Calculated properties

W₄Mo [#2]
functional: optB86b-vdW
cell volume (5 atoms): 78.86 Å³

CoPdNi2 [I4/mmm]
functional: SevenNet-0 (machine-learned potential)
unit cell volume (Z = 2): 97.07 Å³

AuAg₄ [#87]
functional: mBEEF
volume of the unit cell (10 atoms): 173.4 Å³
volume per atom: 17.34 Å³

SrCaTi₂O₆ [#44]
functional: DFT-LDA
cell volume V: 223.0 Å³
number of atoms in the cell: 20